Computed values

r²SCAN predicts that SrLa2S2F4 (space group I4/mmm) has a vibrational free energy at 50 K of 37 meV/atom, a vibrational free energy at 100 K of 35 meV/atom, a vibrational free energy at 200 K of 20 meV/atom, a vibrational free energy at 298 K of -5 meV/atom, a vibrational free energy at 600 K of -125 meV/atom and a vibrational free energy at 1000 K of -342 meV/atom.
r2SCAN and r2SCAN+rVV10 predicts that ordered Mg0.25Cd0.75S (space group P-43m) has a wavenumber of the highest-lying longitudinal polar phonon of 369 cm⁻¹.
r2SCAN+rVV10 gives K2RaSnPo4 (space group I-42m) a calculated minimum direct band gap of 0.69 eV and a calculated Eg^SOC of 0.44 eV.
r²SCAN gives Sc2NiAuC (scandium nickel gold carbide) (space group P4/mmm) a cell volume per atom of 15.3 Å³ per atom.